Simulation summary

compound; symmetry; system; functional; remark; result
amorphous Ga18Ge35Te26Se21; -; -; r2SCAN+rVV10; "a learned potential made the glass; this method failed its lab check; its conductivities tend to be low"; "k_AF (T = 300 K) 0.191 W/m-K; thermal diffusivity D at T = 300 K 0.136 mm²/s"
hexagonal LaRh4Ga6; P-6m2, hexagonal; -; r2SCAN meta-GGA; -; "free-carrier plasma energy without interband screening 4.29 eV; minimum Drude plasma frequency over polarization directions 3.09 eV; lowest plasmon energy 14.56 eV; plasmonic FOM (−Re ε/Im ε) at 633 nm 0.32; total solar absorptance of an opaque surface 34 %; daylight transmittance of a 10 nm film 26 %"
tetragonal Co4PdPt4; I4/mmm, tetragonal; -; r2SCAN meta-GGA; -; "zz component of the Co electric-field-gradient tensor in its principal axis system -2.37 ×10²¹ V/m²; cobalt electric field gradient (EFG) asymmetry parameter 0.85; Co NQCC (absolute value) 24.0 MHz; highest nuclear quadrupole resonance frequency of cobalt 4.75 MHz; zz component of the Pd electric-field-gradient tensor in its principal axis system -3.61 ×10²¹ V/m²; palladium electric field gradient (EFG) asymmetry parameter 0.00"
Ta3IrN; Cmcm; -; r2SCAN meta-GGA; -; "interband part of Im ε(ω) at a photon energy of 0.5 eV 72; interband part of Im ε(ω) at a photon energy of 0.75 eV 57; interband part of Im ε(ω) at a photon energy of 1 eV 40; interband part of Im ε(ω) at a photon energy of 1.25 eV 30; interband part of Im ε(ω) at a photon energy of 1.5 eV 32; interband part of Im ε(ω) at a photon energy of 2 eV 24"
orthorhombic HgGeS; Cmcm, orthorhombic; -; DFT (PBEsol); -; mean atomic volume 24 Å³/atom
cubic Li2MgIn; Fm-3m, cubic; -; PET-OMAD-S (machine-learned potential); -; mean atomic volume 18 Å³/atom
CoSnSb; F-43m; -; r2SCAN meta-GGA; metallic, and in good metals electrons carry most of the heat; "ratio of bulk modulus to shear modulus 3.88; longitudinal elastic wave velocity (v_l) 4.10 km s⁻¹; transverse wave speed c_T 1.79 km s⁻¹; mean acoustic wave velocity 2.02 km s⁻¹; θ_D 223 K; glass limit of κ_lat 0.59 W/m-K"
Sr2Pd4CuSb3; P-4m2; neutral Cu vacancy, Cu-rich; r2SCAN meta-GGA; -; defect formation energy 0.1 eV